Simulation summary

Formula & Symmetry & Theory & Result \\
\hline
Ga$_{8}$In$_{2}$Zn & P4/mmm & r2SCAN & cell volume 219.2 Å³; number of formula units Z 1 \\
CuAu-ordered GaAlN2 & P-4m2 & PBEsol & volume of the unit cell 43.66 Å³; number of formula units Z 1 \\
ZnRhHf$_{4}$ & P4/mmm & TPSS & volume of the conventional unit cell (Z = 1) 113.1 Å³; volume per atom 18.85 Å³ \\
IrRu & P-3m1 & PBE & volume of the unit cell 56.62 Å³; number of formula units Z 2; volume per atom 14.15 Å³ \\
samaria & R-3c & r2SCANh & cell volume V (hexagonal axes) 473.4 Å³; number of atoms in the cell 30 \\
monoclinic hafnia & - & vdW-DF3-opt2 & volume of the conventional unit cell (12 atoms) 138.2 Å³ \\
VTiGe$_{2}$Si$_{2}$ & F222 & r2SCAN+SOC & volume of the unit cell 339.4 Å³; number of formula units Z 4 \\
AlCuCo & I4mm & BEEF-vdW & volume of the unit cell (6 atoms) 72.59 Å³ \\
Ag$_{2}$YLaAs$_{4}$ & P4mm & r2SCAN & cell volume V (Z = 1) 172.6 Å³ \\
Ga$_{4}$PAs$_{3}$ & P3m1 & PET-OMat-S (machine-learned potential) & volume of the conventional unit cell 184.4 Å³; number of formula units Z 1 \\
TiSnBa$_{2}$O$_{6}$ & Amm2 & PBEsol & cell volume V 270.1 Å³; number of atoms in the cell 20; volume per atom 13.50 Å³ \\
SnAu$_{3}$La$_{3}$Mg$_{2}$ & Amm2 & PBEsol & unit-cell volume 439.6 Å³; number of atoms in the cell 18 \\